KNbOBr4 (space group C2) | r2SCAN+rVV10 | volume of the conventional unit cell: 379.1 Å³ | number of formula units Z: 2